Computed values

crystal, symmetry, functional, "dimensionless figure of merit at 600 K, optimized over hole concentration, with the phonon thermal conductivity scaled from 300 K"
HgZn2Te3, Cc, "derived from AMSET without the carriers' screening of phonons (r2SCAN's bands fitted to HSE06's, with spin-orbit coupling), and from the phonons' Boltzmann equation (r2SCAN)", 0.595